At the r2SCAN level, Zr<sub>2</sub>Fe<sub>2</sub>Ga (P4/mbm) (remark: metallic, and in good metals electrons carry most of the heat) shows a B/G of 2.64, a P-wave velocity V<sub>P</sub> of 4.89 km s⁻¹, a v<sub>t</sub> of 2.45 km s⁻¹, an average acoustic velocity of 2.75 km s⁻¹, a θ<sub>D</sub> of 320 K and a κ<sub>L</sub>,min of 0.83 W/m-K.
According to LDA, Pb2TeCl2 (P-3m1) has a hole conductivity effective mass (directional harmonic mean) of 0.398 m0, a G<sub>Hill</sub> of 15.32 GPa, a Young's modulus (Voigt–Reuss–Hill average) of 41.80 GPa, a stiffness matrix element C11 of 66.99 GPa and a stiffness matrix element C12 of 41.93 GPa.
At the r2SCAN level, Zr4Sb2O13 (P1) shows a bulk modulus B of 154 GPa.
According to r2SCAN with spin–orbit coupling, Rb<sub>4</sub>ThO<sub>4</sub> (C2/m) has a spin-splitting energy ΔE (VB) of 0.00 meV, a valence-band spin-splitting coefficient α of 0.00 eV Å, a conduction band spin-splitting energy of 0.00 meV and a spin-splitting parameter α of the conduction band of 0.00 eV Å.